Computed values

Crystal, Space group, experiment, Theory, Result
KMnCl3 (potassium manganese chloride), P63/mmc, KMnCl3 (tetragonal perovskite): density 2.67 g/cm³ (flotation in toluene), r²SCAN+U+rVV10, density 2.63 g/cm³; energy above competing phases 40 meV/atom
SrB2O3F2, P31m, -, r2SCAN meta-GGA, density 4.12 g/cm³; energy above competing phases 16 meV/atom; cohesive energy 6.24 eV/atom